First-principles data

crystal; space group; case; measured; method; remark; result
MnRb₂F₆; Fm3̄m, no. 225; -; density = 3.7 g/cm³ (cubic, K2PtCl6 type, flotation); r²SCAN+U; -; "E_hull 0.0 meV per atom; ρ_calc 3.71 g/cm³"
Ti₂K₆O₇; P2₁/c, no. 14; -; -; DFT (r2SCAN); -; conduction-band effective mass 0.61 m0
Ag2CdGeTe2Se2; C2; Al on Ge's site, in the growth that favours it most; -; r²SCAN+rVV10 with HSE06 band edges; -; formation energy for EF in the middle of the band gap 0.66 eV
Pd₂FeTi; P4/mmm, no. 123; -; -; DFT (r2SCAN); -; "elastic stiffness constant C11 236 GPa; elastic stiffness constant C12 153 GPa; elastic stiffness constant C13 123 GPa; elastic stiffness constant C33 281 GPa; elastic stiffness constant C44 104 GPa; elastic stiffness constant C66 137 GPa"
AcTaO4; Cmc21; -; -; DFT (r2SCAN); -; largest principal value of the r2SCAN BTE lattice thermal conductivity tensor at 600 K 3.00 W m-1 K-1
amorphous As50Te42Se8; -; -; -; r²SCAN+rVV10; a learned potential made the glass; density d 5.20 g/cm³
Al₂Sr₂GeO₇; P2₁, no. 4; -; -; DFT (r2SCAN); -; "conduction-band effective mass along b 0.44 m0; electron effective mass at 10° from the c axis 0.45 m0; effective electron mass at 10° to the a* axis 0.47 m0"
Li₈N₂Se; I4₁md, no. 109; Fe_Li defect, site 4a at 0 0 0.42, in the growth that favours it most; -; r²SCAN with HSE06 band edges; -; formation energy for EF in the middle of the band gap 1.03 eV
AgCu₄Dy; F4̄3m, no. 216; -; -; DFT (r2SCAN); -; "bare intraband plasma frequency ħω_p 3.58 eV; first (lowest) plasmon energy 10.23 eV; −ε′/ε″ (633 nm) 0.10; total solar absorptance of an opaque surface 36 %; VLT (10 nm film) 24 %; average imaginary part of the interband relative permittivity (800–2500 nm) 38"
IrRh₃; P4/mmm, no. 123; -; -; hybrid DFT (HSE06); -; calculated Eg 0.00 eV
Cu₂Mg₂Ge; C2/c, no. 15; -; -; DFT (r2SCAN); -; "real permittivity ε′ at 633 nm -2.8; imaginary part of the dielectric constant at a wavelength of 633 nm 20"
PuPm₂Sr₃N₆; C2/m, no. 12; -; -; DFT (r2SCAN); -; "conduction-band effective mass along b 4.9 m0; conduction-band effective mass at 5° from the a axis 7.0 m0; electron m* at 5° relative to the a–b plane normal 9.1 m0"
Al₂Cr₃NbC₂; P3m1, no. 156; -; -; DFT (r2SCAN); -; atomic volume 11.8 Å^3/atom
BeAsH; Pmc2₁, no. 26; -; -; DFT (r2SCAN); -; "E_hull 39 meV per atom; crystal binding energy relative to isolated atoms 3.13 eV per atom; ρ_calc 3.63 g/cm³"
Al₆C₃N₂; R3̄m, no. 166; +0.5% uniaxial strain along [1-100]; -; DFT-PBEsol; -; "elastic strain energy 0.176 meV per atom; uniaxial stress (+ tensile, − compressive) 1.122 GPa"
β-MoSi₂; -; holes; -; HSE06 + SOC; -; "Seebeck coefficient α for a doping density of 1e+18/cm³ at 900 K 84 μV/K; Seebeck coefficient α for a doping density of 1e+19/cm³ at 900 K 312 μV/K; Seebeck coefficient α for a doping density of 1e+20/cm³ at 900 K 260 μV/K; Seebeck coefficient α for a doping density of 1e+21/cm³ at 900 K 111 μV/K"